First-principles data

K4GaBr5 (I4) was studied in r2SCAN, where its cell volume V equals 705.3 Å³ and its number of atoms in the cell equals 20.
CaBaPBr (R3m) was studied in PET-OMat-S+D3(BJ) (machine-learned potential), where its cell volume (hexagonal axes, Z = 3) equals 374.3 Å³.
PbTl₂Pt₃Ca₃ (Amm2) was studied in r2SCAN, where its conventional cell volume equals 415.1 Å³ and its number of formula units Z equals 2.
Within PBEsol, AlGa₄InSb₆ (P3m1) is found to have a volume of the unit cell (12 atoms) of 356.8 Å³ and a volume per atom of 29.74 Å³.
Within r2SCAN+rVV10, WCuRbS₄ (P2₁/m) is found to have a cell volume of 355.0 Å³, a number of atoms in the cell of 14 and a volume per atom of 25.36 Å³.
Co2Pd (I4/mmm) was studied in PBEsol, where its unit cell volume equals 71.40 Å³, its number of formula units Z equals 2 and its volume per atom equals 11.90 Å³.
Within PBEsol, PtCo₂W (P4/mmm) is found to have a volume of the unit cell (Z = 1) of 49.96 Å³.
Si₂C₃ (C2/m) was studied in HSE12, where its volume of the conventional unit cell equals 195.2 Å³, its number of formula units Z equals 4 and its volume per atom equals 9.762 Å³.
Within PET-MAD-S 1.6 (machine-learned potential), rock-salt ScSb (Fm-3m) is found to have a cell volume V of 204.8 Å³ and a number of atoms in the cell of 8.
Pa₂OF₈ (C2/m) was studied in r2SCAN, where its unit cell volume (Z = 2) equals 338.1 Å³.
AgZnTe2 (Aem2) was studied in PBEsol, where its volume of the unit cell equals 921.8 Å³ and its number of formula units Z equals 8.
Within r2SCAN, MnNb₈ (I4/mmm) is found to have a cell volume V (18 atoms) of 308.9 Å³.
Within PBEsol, Ga5P2As3 (R3m) is found to have a unit-cell volume (hexagonal axes) of 648.0 Å³, a number of formula units Z of 3 and a volume per atom of 21.60 Å³.
Within r2SCAN+rVV10, PuI₂Br (Immm) is found to have a unit-cell volume of 330.8 Å³, a number of atoms in the cell of 8 and a volume per atom of 41.35 Å³.
Within SevenNet-l3i5 (machine-learned potential), MoHfN₂ (P6̄) is found to have a volume of the conventional unit cell (Z = 3) of 139.5 Å³.
Hf4Ni4SnGe3 (P-43m) was studied in PBEsol, where its cell volume V equals 200.2 Å³ and its number of formula units Z equals 1.
Within PBEsol+D3, SiSeS (I2₁2₁2₁) (remark: doubtful: it relaxed to a cell whose proportions differ from the given one's by over 8%) is found to have a cell volume V (Z = 4) of 272.9 Å³.
Within revPBE+D3, TaTlS₃ (Pnma) is found to have a volume of the unit cell of 442.6 Å³ and a number of atoms in the cell of 20.
Cu₂BaSiSe₄ (I222) was studied in SevenNet-0 (machine-learned potential), where its volume of the conventional unit cell equals 407.9 Å³ and its number of atoms in the cell equals 16.
RuMn₂Cr (Fm3̄m) was studied in MACE-MPA-0 (machine-learned potential), where its cell volume V (16 atoms) equals 210.4 Å³.
ordered AlAs₀.₅P₀.₅ (P4̄m2) was studied in PBE, where its volume of the conventional unit cell equals 88.61 Å³ and its number of atoms in the cell equals 4.
Within SevenNet-l3i5 (machine-learned potential), Mo₃CrC₂ (Fmm2) is found to have a volume of the conventional unit cell of 268.7 Å³ and a number of atoms in the cell of 24.
Within PBE, Ag₃Au (P6₃/mmc) is found to have a cell volume of 143.0 Å³ and a number of atoms in the cell of 8.
V₂HgP₄O₁₄ (P1̄) was studied in AM05 (remark: doubtful), where its unit-cell volume equals 254.5 Å³ and its number of atoms in the cell equals 21.
Ag₂S (Cmcm) was studied in HSEsol, where its unit cell volume equals 245.3 Å³, its number of formula units Z equals 4 and its volume per atom equals 20.44 Å³.
Within PBEsol, Mo₈WTa₃ (Immm) is found to have a cell volume V of 380.7 Å³ and a number of formula units Z of 2.
ordered Ba₀.₅Sr₀.₅TiO₃ (P4/mmm) was studied in PBE, where its unit cell volume equals 126.2 Å³ and its number of atoms in the cell equals 10.
BAl6P2As5 (Imm2) was studied in r2SCAN, where its volume of the unit cell equals 582.8 Å³ and its number of formula units Z equals 2.
InScNaKO₄ (R3m) was studied in r2SCAN, where its unit cell volume (hexagonal axes) equals 312.5 Å³ and its number of atoms in the cell equals 24.
ZnPbO₂ (P4mm) was studied in rev-vdW-DF2, where its volume of the conventional unit cell (Z = 1) equals 65.48 Å³.
Co₄GeSi₃ (R3) was studied in GFN1-xTB (tight binding), where its cell volume V (hexagonal axes) equals 278.3 Å³ and its number of formula units Z equals 3.
elpasolite Cs2NaBiF6 (Fm-3m) was studied in PBE+U, where its volume of the unit cell (40 atoms) equals 791.5 Å³.